AgCNH2S2 [I-42d, #122]; DFT (r2SCAN) (remark: signs depend on the cell's orientation); ions' part of the Pockels coefficient (r41): 3.15 pm/V; ions' part of the Pockels coefficient (r63): 2.79 pm/V
glassy Ti0.62Pb0.38O1.62; r2SCAN+rVV10 (remark: a learned potential made the glass); harmonic heat capacity (100 K): 0.175 J/(g K); harmonic heat capacity (150 K): 0.249 J/(g K); harmonic heat capacity (200 K): 0.305 J/(g K); harmonic heat capacity (250 K): 0.347 J/(g K); harmonic heat capacity (300 K): 0.377 J/(g K); harmonic heat capacity (400 K): 0.416 J/(g K)